When Pt₆NiSb (Fmmm) is calculated with DFT-r2SCAN, the smallest platinum–platinum separation d_min is 2.75 angstrom, the minimum nickel–platinum bond distance d_min is 2.76 angstrom and the minimum platinum–antimony bond distance d_min is 2.76 angstrom.

When Zn₄Pt₄La₃ (Immm) is calculated with DFT-r2SCAN, the minimum platinum–zinc bond distance d_min is 2.60 angstrom and the minimum lanthanum–platinum bond distance d_min is 3.04 angstrom.

We ran r2SCAN+rVV10 on ZnMgF₄ (C2/m) and found that its minimum magnesium–fluorine bond distance d_min is 2.00 angstrom and its minimum zinc–fluorine bond distance d_min is 2.03 angstrom.

We ran DFT-r2SCAN on Ti₂EuNaO₆ (Pmn2₁) and found that its minimum titanium–oxygen bond distance d_min is 1.89 angstrom, its minimum europium–oxygen bond distance d_min is 2.33 angstrom and its minimum sodium–oxygen bond distance d_min is 2.34 angstrom.

We ran DFT-r2SCAN on PdSc₂S (Cmcm) and found that its minimum scandium–sulfur bond distance d_min is 2.59 angstrom and its minimum scandium–palladium bond distance d_min is 2.67 angstrom.

When C9H6FNO2 (P21/c) is calculated with r2SCAN+rVV10, the minimum hydrogen–oxygen bond distance d_min is 1.01 angstrom, the minimum hydrogen–nitrogen bond distance d_min is 1.02 angstrom, the minimum carbon–hydrogen bond distance d_min is 1.08 angstrom, the minimum carbon–oxygen bond distance d_min is 1.25 angstrom, the minimum carbon–nitrogen bond distance d_min is 1.34 angstrom and the minimum carbon–fluorine bond distance d_min is 1.35 angstrom.

We ran r2SCAN+rVV10 on BiTeSe (C2/m) and found that its minimum bismuth–selenium bond distance d_min is 2.70 angstrom and its smallest tellurium–tellurium separation d_min is 2.83 angstrom.

We ran r2SCAN+U on Ti₁₁CaO₂₀ (P-1) and found that its minimum titanium–oxygen bond distance d_min is 1.84 angstrom and its minimum calcium–oxygen bond distance d_min is 2.30 angstrom.

We ran DFT-r2SCAN on Sr3Mg9Ag2 (Immm) and found that its minimum magnesium–silver bond distance d_min is 2.86 angstrom, its smallest magnesium–magnesium separation d_min is 2.92 angstrom, its minimum strontium–magnesium bond distance d_min is 3.47 angstrom and its minimum strontium–silver bond distance d_min is 3.51 angstrom.

When Mn₃AgO₈ (C2/m) is calculated with r2SCAN+U, the minimum manganese–oxygen bond distance d_min is 1.63 angstrom and the minimum silver–oxygen bond distance d_min is 2.10 angstrom.

We ran DFT-r2SCAN on GaBi₆O₁₂ (R-3) and found that its minimum gallium–oxygen bond distance d_min is 2.02 angstrom and its minimum bismuth–oxygen bond distance d_min is 2.20 angstrom.

We ran r2SCAN+rVV10 on Y5CoTe4 (I4/m) and found that its minimum yttrium–cobalt bond distance d_min is 2.58 angstrom and its minimum yttrium–tellurium bond distance d_min is 3.09 angstrom.

We ran DFT-r2SCAN on Zn₃Ru₄Nb₂ (P-3m1) and found that its smallest ruthenium–ruthenium separation d_min is 2.53 angstrom, its minimum niobium–ruthenium bond distance d_min is 2.61 angstrom and its minimum ruthenium–zinc bond distance d_min is 2.62 angstrom.

When Ga₅Co₆Ge (Cmmm) is calculated with DFT-r2SCAN, the minimum cobalt–germanium bond distance d_min is 2.44 angstrom and the minimum cobalt–gallium bond distance d_min is 2.45 angstrom.

When PaGaInCl₆ (P-31c) is calculated with r2SCAN+rVV10, the minimum protactinium–chlorine bond distance d_min is 2.65 angstrom, the minimum gallium–chlorine bond distance d_min is 2.97 angstrom and the minimum indium–chlorine bond distance d_min is 3.13 angstrom.

When Sc3Au4Al2 (C2/m) is calculated with DFT-r2SCAN, the minimum gold–aluminum bond distance d_min is 2.50 angstrom and the minimum scandium–gold bond distance d_min is 2.87 angstrom.